DFT results

compound; symmetry; theory; remark; net magnetisation [μB per formula unit]
Mg4Si2O7F2; Imm2, no. 44; r2SCAN+rVV10; -; 0.00
PdNi2Ir4Fe; Pm, no. 6; DFT-PBEsol; another spin order may be lower; 3.12
Ni3Ge2; Pmma, no. 51; DFT (r2SCAN); -; 0.00
TiCrAl6; P4/mmm; LDA+SOC; -; 1.01
MnCr3Se8; R-3m, no. 166; r2SCAN+rVV10; -; 9.93
Co4Cr5V; P4/mmm, no. 123; revPBE; another spin order may be lower; 11.12
Cd4Ag15O20; R3c, no. 161; DFT (r2SCAN); -; 0.00
GaNa2H5; C2/c, no. 15; r2SCAN+rVV10; -; 0.00
VSe2; P-3m1; DFT-PBEsol; the magnetic order is undecided; 0.00
NpTl2O2Cl4; C2/m, no. 12; r2SCAN+U; -; 1.00
Ga2Co4FeV; R-3m, no. 166; DFT (r2SCAN); the magnetic order is undecided; 0.00
YMgAuO3; P21/m; DFT (r2SCAN); -; 0.00
SnAs2S6; R3; r2SCAN+rVV10; -; 0.00
Ta4Ti8Sc4Zn7MgO40; P2, no. 3; DFT (r2SCAN); -; 0.00
HfLiSe2; P63/mmc, no. 194; DFT (r2SCAN); -; 0.86
Al2SbAs; I-42d, no. 122; DFT (r2SCAN); -; 0.00
Rh2Mg3Sb4; P3m1, no. 156; r2SCAN+rVV10; -; 0.00
Ti3MgLa2Ba2O12; R-3, no. 148; DFT (r2SCAN); -; 0.00
AcAsTe; P21/m, no. 11; r2SCAN+D4; -; 0.00
KTe3; Cmcm; r2SCAN+rVV10; -; 0.00
Ga2Co2Ir2MnHf; P-4m2, no. 115; DFT-PBEsol; -; 5.02
zircon-type gadolinium vanadate; -; DFT (r2SCAN); -; 0.00
Cr5Fe2Li5O12; C2, no. 5; DFT (r2SCAN); another spin order may be lower; 1.01
NaB2F7; P21212, no. 18; DFT-PBE; -; 0.00
TaTlS3; Pnma, no. 62; DFT (r2SCAN); -; 0.00
AuNaTe; P63/mmc, no. 194; DFT (r2SCAN); -; 0.00
InIr2U2; P4/mbm, no. 127; HISS; other calculations of this phase find no net moment; 4.26
NiLi2Ge; F-43m, no. 216; DFT-PBEsol; -; 0.00
cubic perovskite calcium ruthenium trioxide; -; DFT-PBE; not the ground state; 2.03
Al2GdSi2; P-3m1, no. 164; hybrid DFT (HSE06); -; 7.18
CoLaBa2O6; Fm-3m, no. 225; vdW-DF-cx; another spin order may be lower; 1.99
PrCuGa3; I4mm; DFT (r2SCAN); 4f moments left out; 0.00